DFT results

According to MACE-MPA-0+D3(BJ) (machine-learned potential), BaSb₂O₄ (space group C2/m) has a volume of the conventional unit cell (28 atoms) of 582.3 Å³ and a volume per atom of 20.80 Å³.

At the DFT-PBEsol level, Rh₂CaGe₂ (space group P4/nmm) shows a unit-cell volume (Z = 2) of 175.4 Å³.

At the optB88-vdW level, C₈H₆N₂O₂Se₄ (space group P1̄) shows a unit cell volume of 281.2 Å³ and a number of atoms in the cell of 22.

At the DFT-PBEsol level, Pb₃MgS₄ (space group Pm3̄m) shows a unit-cell volume of 192.8 Å³ and a number of formula units Z of 1.

At the DFT-PBEsol level, BaLi₂SiSSe₃ (space group Cm) shows a unit cell volume of 380.4 Å³, a number of atoms in the cell of 16 and a volume per atom of 23.78 Å³.

According to DFT-r2SCAN, LiYGe (space group P-62m) has a unit-cell volume (9 atoms) of 184.1 Å³ and a volume per atom of 20.46 Å³.

At the r2SCAN+rVV10 level, PNH3Cl3 (space group P21/m) shows a unit cell volume (16 atoms) of 255.5 Å³.

According to SCAN, TiWAl6 (space group Cmmm) has a conventional cell volume of 240.3 Å³ and a number of formula units Z of 2.

At the DFT-PBEsol level, Al₂In₃N₄Sb (space group R3m) shows a conventional cell volume (hexagonal axes) of 492.9 Å³, a number of atoms in the cell of 30 and a volume per atom of 16.43 Å³.

At the CHGNet 0.3.0 (machine-learned potential) level, Ag shows a volume of the conventional unit cell (4 atoms) of 71.94 Å³.

At the DFT-PBEsol level, CuAu-ordered GaInSb₂ shows a cell volume of 125.4 Å³ and a number of formula units Z of 1.

At the r2SCAN+D4 level, (C₃H₃N₃)₂(I₂) (space group P1̄) shows a cell volume (20 atoms) of 290.8 Å³.

At the PBE+D3(BJ) level, Mg2AsBr (space group R3m) shows a cell volume (hexagonal axes, Z = 3) of 334.8 Å³.

According to r2SCAN+rVV10, InSbTe₃ (space group P321) has a volume of the unit cell of 2348 Å³, a number of atoms in the cell of 70 and a volume per atom of 33.55 Å³.

According to r2SCAN+rVV10, TiCuBiO₄ (space group P2₁/c) has a unit cell volume of 669.8 Å³, a number of atoms in the cell of 56 and a volume per atom of 11.96 Å³.

At the r2SCAN+rVV10 level, PbAg₂Se₂S (space group Cmc2₁) shows a conventional cell volume of 651.6 Å³ and a number of formula units Z of 4.